Computed values

Task: estimate the r2SCAN meta-GGA result for PrCoGa [Pnma].
Answer: EFG V_zz (Co) -1.33 ×10²¹ V/m², cobalt electric field gradient (EFG) asymmetry parameter 0.95, magnitude of the Co quadrupole coupling constant 13.5 MHz, frequency of the uppermost Co NQR line 2.62 MHz, EFG V_zz (Ga) -4.24 ×10²¹ V/m² and gallium electric field gradient (EFG) asymmetry parameter 0.79

Q: What does r2SCAN meta-GGA give for TaWMo2 [P4/mmm]?
A: The EFG V_zz (Mo) is 0.21 ×10²¹ V/m², the molybdenum electric field gradient (EFG) asymmetry parameter is 0.00, the magnitude of the Mo quadrupole coupling constant is 0.110 MHz and the frequency of the uppermost Mo NQR line is 0.033 MHz.

Task: estimate the r2SCAN meta-GGA result for chalcopyrite-type LiPN2.
Answer: EFG V_zz (N) 5.63 ×10²¹ V/m², nitrogen electric field gradient (EFG) asymmetry parameter 0.49, magnitude of the N quadrupole coupling constant 2.78 MHz and frequency of the uppermost N NQR line 2.42 MHz

Task: estimate the r2SCAN meta-GGA result for BaAg4Sb2 [P4_2/mnm].
Answer: EFG V_zz (Sb) -29.4 ×10²¹ V/m², antimony electric field gradient (EFG) asymmetry parameter 0.58, magnitude of the Sb quadrupole coupling constant 387 MHz and frequency of the uppermost Sb NQR line 110 MHz

Q: What does r2SCAN meta-GGA give for Y2FeNiSi4 [Amm2]?
A: The EFG V_zz (Fe) is -3.27 ×10²¹ V/m², the iron electric field gradient (EFG) asymmetry parameter is 0.16, the EFG V_zz (Ni) is 0.36 ×10²¹ V/m², the nickel electric field gradient (EFG) asymmetry parameter is 0.81, the magnitude of the Ni quadrupole coupling constant is 1.41 MHz and the frequency of the uppermost Ni NQR line is 0.781 MHz.

Q: What does r2SCAN+rVV10 give for Y4SnBiSe2 [P2/m]?
A: The EFG V_zz (Sn) is -0.76 ×10²¹ V/m², the tin electric field gradient (EFG) asymmetry parameter is 0.88, the EFG V_zz (Bi) is 5.44 ×10²¹ V/m², the bismuth electric field gradient (EFG) asymmetry parameter is 0.12, the magnitude of the Bi quadrupole coupling constant is 55.5 MHz and the frequency of the uppermost Bi NQR line is 9.25 MHz.

Task: estimate the r2SCAN meta-GGA result for Y2MgRh4Sn3 [P-4m2].
Answer: EFG V_zz (Y) 3.42 ×10²¹ V/m², yttrium electric field gradient (EFG) asymmetry parameter 0.12, EFG V_zz (Mg) -0.32 ×10²¹ V/m², magnesium electric field gradient (EFG) asymmetry parameter 0.00, magnitude of the Mg quadrupole coupling constant 1.52 MHz and frequency of the uppermost Mg NQR line 0.456 MHz

Task: estimate the r2SCAN+rVV10 result for CsKGeTe3 [P-1].
Answer: EFG V_zz (Cs) 5.60 ×10²¹ V/m², cesium electric field gradient (EFG) asymmetry parameter 0.22, magnitude of the Cs quadrupole coupling constant 0.464 MHz, frequency of the uppermost Cs NQR line 0.099 MHz, EFG V_zz (K) -0.44 ×10²¹ V/m² and potassium electric field gradient (EFG) asymmetry parameter 0.88